Simulation summary

Q: What does G0W0@r²SCAN give for HfTiO4 [P-1]?
A: The calculated smallest vertical QP gap minus fundamental QP gap (G₀W₀ without e–h interaction) is 0.12 eV.